Simulation summary

ReAl₂ (Fddd) | r2SCAN meta-GGA (remark: the magnetic order is undecided) | total spin moment per formula unit 0.50 μB
CsNbTe₃ (C222₁) | r²SCAN+rVV10 | magnetic moment 0.00 μB/formula unit
MoFeB3 (Cmcm) | r2SCAN meta-GGA | total magnetic moment per formula unit 0.00 μB
Eu₂C₆HS (R3m) | r2SCAN meta-GGA | net magnetic moment 13.56 μB/formula unit
o-TbMnO₃ | HSE06 hybrid DFT (remark: in its own antiferromagnetic order; 4f moments left out) | total magnetic moment per formula unit 0.00 μB
MoCrPd₆ (P4/mmm) | r2SCAN meta-GGA | total spin moment 0.00 μB per formula unit
HfNiSi (F4̄3m) | r2SCAN meta-GGA | total magnetic moment 0.00 μB per formula unit
SrZr4SbN2 (Cmcm) | r2SCAN meta-GGA | total spin moment 0.00 μB per formula unit